Simulation summary

| Compound | Space group | Functional | Result |
|---|---|---|---|
| RbBa2HfTaO7 | P4/mmm | r2SCAN meta-GGA | mean surface energy of the equilibrium shape 0.51 J/m²; share of the equilibrium shape on its main form of face 65 %; flatness of the equilibrium shape 3.44; elongation of the equilibrium shape 1; sphericity of the equilibrium shape 0.70; formation energy of a 5 nm particle -3.133 eV per atom |
| CoRhGaAl | F-43m | r2SCAN meta-GGA | shear modulus 86.7 GPa; Young's modulus 225 GPa; Poisson ratio 0.30; density 8.50 g/cm³; hydrostatic bulk modulus 188 GPa; universal anisotropy index 0.66 |